Calculated properties

Calculations on K2NaFeH6 (C2/c) with DFT (r2SCAN) yield a volume of the unit cell of 495.6 Å³ and a number of formula units Z of 4.

With PET-OMAD-S (machine-learned potential), we obtain for TiMoC2 (P4/mmm) a volume of the unit cell of 39.98 Å³, a number of atoms in the cell of 4 and a volume per atom of 9.995 Å³.